First-principles data

Compound, Space group, Functional, Result
ordered Mg0.8Zn0.2Se, R3m, vdW-DF2, E_f -1.3 eV per atom
Fddd TiSi2(111) on a Cmcm Y3Ge4(001) substrate, -, r²SCAN+rVV10, separation work 1.96 J m-2; minimum distance across the interface d_min 2.45 angstrom; work function difference (TiSi2 minus Y3Ge4) 1.61 eV
BaZn2Si2, I4/mmm, DFT-r2SCAN, mean linear CTE at 300 K 15.4 ppm/°C; mean linear CTE at 300 K (full QHA) 16.7 ppm/°C; average Gruneisen parameter at 300 K 1.60; thermal pressure coefficient at 300 K 3.0 MPa/K; volumetric expansion from zero-point vibrations relative to the static lattice 0.59 % of volume; 300 K volume 20.76 Å³ per atom
Sc7Rh2S2, Imm2, DFT-r2SCAN, average Bader charge of Sc 1.34 e; average Bader charge of Rh -3.00 e; average Bader charge of S -1.69 e
Sc4IrAl12, Im-3m, DFT-r2SCAN, DOS at the Fermi level (SOC included) 0.31 per eV per atom; E_coh with spin-orbit coupling 4.40 eV per atom
GdRuO3, Pnma, DFT-r2SCAN, mean Bader basin volume V_Bader of Gd 13.5 Å³; mean Bader basin volume V_Bader of Ru 11.7 Å³; mean Bader basin volume V_Bader of O 11.1 Å³
CuFe2Ti3(PO4)6, P1, DFT-HSE06, theoretical min. direct gap 2.36 eV
Be2AsN3, Cmc21, DFT-r2SCAN, E_f -0.7 eV per atom
Ca2VO4Cl, Pbcm, DFT-r2SCAN, Cl NQCC (absolute value) 8.80 MHz; highest zero-field quadrupole resonance frequency of the Cl nuclei 4.45 MHz
BaLa2ZnTe5, I4/mcm, DFT-r2SCAN, softest optical mode frequency at q = 0 (negative if unstable) 34.28 cm-1
AlGeSe, R-3m, DFT-HSE06, theoretical band gap 1.4 eV
Ag5Au4Ga, P-1, DFT-r2SCAN, ρλ figure of merit along the worst transport axis 13.2 ×10⁻¹⁶ Ω m²